{"compound": "Li2YScSe2S2", "space_group": "R-3m", "method": "r2SCAN meta-GGA", "modulus of rigidity [GPa]": 32, "Young's modulus E [GPa]": 79}
{"compound": "C8H4Br2O2", "space_group": "C2/c, no. 15", "method": "r2SCAN+rVV10", "modulus of rigidity [GPa]": 5.3, "Young's modulus E [GPa]": 14.1, "transverse contraction ratio": 0.32, "D_calc [g/cc]": 2.39, "inverse volume compressibility [GPa]": 12.6, "universal anisotropic index": 2.2}